DFT results

We ran DFT (r2SCAN) on ZrIrSn [P-62m] and found that its spectral position of the reflectivity minimum is 660 nm and its reflectance at the dip minimum is 47 %.

We ran DFT (r2SCAN) on BaCaF4 [I41/amd] and found that its convex hull distance ΔE_hull is 55 meV per atom, its E_coh is 5.43 eV per atom and its ρ is 4.26 g cm⁻³.

We ran r²SCAN+rVV10 on TlBa3US6 [R-3c] and found that its convex hull distance ΔE_hull is 0.0 meV per atom, its E_coh is 5.03 eV per atom, its ρ is 5.43 g cm⁻³ and its formation energy E_f calculated with spin–orbit coupling (SOC) is -1.985 eV per atom.

When Na3CaCe2S6 [C2/m] is calculated with DFT (r2SCAN), the volume per atom is 23.8 A^3/atom.

When the nitrogen–vacancy pair moving on the oxygen sublattice in zirconium(IV) oxide (monoclinic, 1+ charge state) is calculated with DFT (r2SCAN) (remark: this method missed its lab check), the activation energy for migration in the (1 0 0) plane is 2.10 eV.

We ran DFT (r2SCAN) on TiNi2Al3 [P4/mmm] and found that its density of states at the Fermi level is 0.47 per eV per atom.

When cubic AuCaBi is calculated with HSEsol, the DOS within ~0.4 eV of E_F is 0.074 states/eV per atom.

When BaMgGa [Pnma] is calculated with DFT (r2SCAN), the R(450 nm) is 55 %, the R(550 nm) is 50 %, the R(633 nm) is 52 % and the R(650 nm) is 51 %.

We ran r²SCAN+U shifted to the HSE06 gap on Ba2LaMoO6 [C2/m] and found that its refractive index at 589 nm for light polarized at 26° to a is 2.24, its refractive index at 589 nm for light polarized at 18° to b is 2.26 and its principal refractive index at 589 nm (axis inclined 54° to c) is 2.32.

When BiAuO3 [Pbcm] is calculated with DFT (r2SCAN), the theoretical lowest direct bandgap is 1.24 eV and the theoretical band gap with SOC is 0.95 eV.

When a vacancy–phosphorus defect pair (V(Si)–P(Si)) in zircon (ZrSiO4) is calculated with hybrid DFT (HSE06) (remark: the host may rearrange around P_Si–v_Si(+2); P_Si–v_Si(+1) can rearrange into a lower defect; the host may rearrange around P_Si–v_Si(+1); P_Si–v_Si can rearrange into a lower defect; a lower state of P_Si–v_Si(+2) may be missing), the (+/2+) double donor level above the valence band is 1.34 eV and the (+/2+) double donor level below the conduction band is 5.11 eV.

We ran MACE-MPA-0 (machine-learned potential) on Cd4ZnSSe4 [R3m] and found that its lowest zone-center optical phonon frequency (negative if imaginary) is 24.12 cm⁻¹.

When ZrPtSe2Te2 [P3m1] (+1.5% [11-20] uniaxial strain) is calculated with TASK, the theoretical energy band gap is 0.00 eV.

When BeSe(110) covered by TaC(100), fit 2 is calculated with r²SCAN+rVV10 (remark: this method failed a lab check: work of separation), the W_sep is 0.450 J m⁻².

When 119Sn Mössbauer spectroscopy of Y3Mg2RhIr2Sn [Amm2] is calculated with DFT (r2SCAN), the isomer shift (IS) at the Sn site relative to CaSnO3 or SnO2 is 1.66 mm/s, the electric quadrupole splitting at the tin nucleus is -0.21 mm/s, the tin electric field gradient (V_zz) is 2.19 ×10²¹ V/m² and the tin electric field gradient (EFG) asymmetry parameter is 0.93.

We ran r²SCAN+rVV10 on AgCu2NbSe4 [P-42m] and found that its formation energy from the elements is -0.54 eV per atom.